Within PW91, trigonal Co4 Nb1 Ta1 (P-3m1) (remark: another spin order may be lower) is found to have a net magnetic moment per formula unit of 1.60 μB.

Within r2SCAN meta-GGA, HfAu7 (Fm-3m) is found to have a total magnetic moment per formula unit of 0.00 μB.

Within MS-PBEl, rhombohedral B2 Mn1 O6 Si1 (R-3) (remark: other calculations of this phase find no net moment) is found to have a total magnetic moment per formula unit of 5.0 μB.

Within r2SCAN+rVV10, monoclinic O6 Os1 Pb2 Sc1 (C2/m) is found to have a net moment of 0.00 μB per formula unit.

monoclinic Co3 Er1 Si2 (C2/m) was studied in r2SCAN meta-GGA (remark: 4f moments left out), where its total spin moment equals 0.00 μB/formula unit.

Within r2SCAN meta-GGA, tetragonal Al2 Co3 Mn1 (P4/mmm) is found to have a net magnetic moment of 0.00 μB per formula unit.

Within r2SCAN meta-GGA, orthorhombic Al1 Br4 K1 (Pnna) is found to have a total spin moment of 0.00 μB/formula unit.

Within r2SCAN meta-GGA, C15 ZrZn₂ is found to have a magnetic moment per formula unit of 1.10 μB.

Within r2SCAN+rVV10, ZnSn2Sb2 (F222) is found to have a magnetic moment of 0.00 μB per formula unit.

Within DFT (PBEsol), LaFeIrSn2 (I-4m2) (remark: not the ground state) is found to have a net moment of 1.89 μB per formula unit.

B2 HfOs was studied in r2SCAN meta-GGA, where its net magnetic moment equals 0.00 μB per formula unit.

SbTe (P-3m1) was studied in r2SCAN+rVV10, where its net moment equals 0.00 μB per formula unit.

Within HSE06 hybrid DFT, rhombohedral Be1 F4 Li2 (R-3) is found to have a net moment of 0.00 μB/formula unit.

Within r2SCAN meta-GGA, Ru3Ge (I-4) is found to have a total spin moment of 0.00 μB/formula unit.

Within r2SCAN+rVV10, ZnSnBiAs (R3m) is found to have a magnetic moment of 0.00 μB/formula unit.

Within DFT (PBEsol), Co2Ag2Ir3 (Cm) (remark: another spin order may be lower) is found to have a magnetic moment per formula unit of 3.98 μB.

cubic Co1 Mo4 Rh1 (F-43m) was studied in DFT-LDA (remark: another spin order may be lower), where its net moment equals 0.78 μB/formula unit.

Within r2SCAN meta-GGA, triclinic Ca1 F12 Sn3 (P-1) is found to have a total magnetic moment per formula unit of 0.00 μB.

Within r2SCAN meta-GGA, monoclinic Fe1 N2 Sr2 (C2/m) is found to have a net magnetic moment of 0.00 μB per formula unit.

cubic Ba1 O6 Sr1 V1 Zr1 (F-43m) was studied in TPSS (remark: another spin order may be lower), where its total magnetic moment equals 1.00 μB/formula unit.

orthorhombic Hf1 Mg2 Ni1 (Cmcm) was studied in r2SCAN meta-GGA, where its total magnetic moment equals 0.00 μB/formula unit.

Within WC, monoclinic Co2 Mn3 Ni7 (P2/m) (remark: another spin order may be lower) is found to have a net magnetic moment of 13.08 μB per formula unit.

CeAmZr2O7 (Imma) was studied in r2SCAN+U, where its total magnetic moment equals 7.00 μB per formula unit.

Within DFT (PBEsol), tetragonal Fe1 Ir2 Rh1 (I-4m2) (remark: other calculations of this phase find no net moment) is found to have a total spin moment of 2.93 μB per formula unit.

Within r2SCAN+U, Mg3MnV2O6 (P2/m) is found to have a net magnetic moment per formula unit of 0.00 μB.

rhombohedral Li1 Mo1 N2 (R3m) was studied in r2SCAN meta-GGA (remark: the magnetic order is undecided), where its total magnetic moment equals 0.31 μB/formula unit.

trigonal As2 Bi4 Se3 (P-3m1) was studied in r2SCAN+rVV10, where its net magnetic moment equals 0.00 μB per formula unit.

Within r2SCAN meta-GGA, orthorhombic Gd1 Ge1 Ni1 (Pnma) is found to have a magnetic moment per formula unit of 0.00 μB.

Within r2SCAN+rVV10, tetragonal F8 Li2 Mg3 (P4₃2₁2) is found to have a magnetic moment per formula unit of 0.00 μB.

tetragonal Ba3 Co1 O5 (I4/mcm) was studied in r2SCAN+U, where its total spin moment equals 0.00 μB/formula unit.

Within r2SCAN meta-GGA, orthorhombic Ca2 Mg1 Zn1 (Cmcm) is found to have a net moment of 0.00 μB/formula unit.

Within r2SCAN meta-GGA, Y2Ir2Cu (Immm) is found to have a magnetic moment of 0.00 μB per formula unit.